Co3Mo8N12 (space group P-31m) was studied in r²SCAN, where its ρ equals 8.07 g/cm3, its decomposition energy ΔE_d (compound minus competing phases) equals 0 meV/atom, its cohesive energy of the solid equals 5.54 eV/atom and its D(E_F) equals 0.09 per eV per atom.
Within HSE06, the (012) surface of BaSbSe2F (space group P-1) (ending in SbSe (out of SbSe2) over Se (out of SbSe2) and Ba, from the bulk band edges) is found to have a VBM depth below vacuum of 5.5 eV.
Within r²SCAN+rVV10, CsLaIn2Cl6 (space group R3) is found to have an E above hull of 109 meV/atom, a cohesive energy of the solid of 3.76 eV/atom and a ρ of 3.47 g/cm3.
Zn5Hg3S8 (space group P3m1) (in the unit cell of Cd5Hg3S8) was studied in PET-OMat-S (machine-learned potential) (remark: without LO-TO splitting), where its highest phonon wavenumber at q = 0 (without LO–TO splitting) equals 267 cm^-1.
Within r²SCAN+rVV10, C12H12FN5O3 (space group P-1) is found to have an EFG V_zz (F) of 27.5 ×10²¹ V/m² and an asymmetry parameter of the electric field gradient at F of 0.22.
Sr3Zn2Si4 (space group C2/m) was studied in r²SCAN, where its bulk elastic modulus equals 59 GPa.
ZnSnP2(110) (I-42d) covered by Sb2Se3(100) (Pnma) was studied in r²SCAN+rVV10 with HSE06 band edges, where its valence-band edge of Sb2Se3 above that of ZnSnP2 equals -0.236 eV and its conduction-band edge of Sb2Se3 above that of ZnSnP2 equals -0.612 eV.
Within MVS, NaCdAsO4 (space group I-4) is found to have a computed E_g^dir of 3.660 eV.
Rb3Th2NpN6 (space group C2/m) was studied in r²SCAN shifted to the HSE06 gap, where its computed absorption threshold measured from the band-gap energy equals 0.44 eV, its lowest photon energy with direct absorption coefficient α_dir ≥ 10 μm⁻¹ equals 2.91 eV, its direct optical absorption coefficient α at λ = 589 nm equals 0.00 per μm and its maximum theoretical PV efficiency for a 0.5-micrometer-thick absorber (direct absorption only) equals 10.8 %.
Holes in rhodium triphosphide (RhP3) (space group Im-3) was studied in HSE06 + SOC, where its maximum power factor divided by relaxation time at 300 K equals 0.85 ×10¹⁰ W/(m K² s), its maximum power factor divided by relaxation time at 600 K equals 2.6 ×10¹⁰ W/(m K² s) and its maximum power factor divided by relaxation time at 900 K equals 4.7 ×10¹⁰ W/(m K² s).
Mg5Se3Te2 (space group Imm2) was studied in PBEsol, where its lowest Γ-point phonon frequency excluding acoustic modes (imaginary reported as negative) equals 40.15 cm^-1, its average high-frequency dielectric constant equals 5.202 and its n_∞ (orientational average) equals 2.281.
Zr2FeCo (space group P4/mmm) was studied in r²SCAN + SOC, where its orbital magnetic moment of cobalt with spins along c equals 0.049 μB and its Co orbital moment for magnetization along the a axis equals 0.050 μB.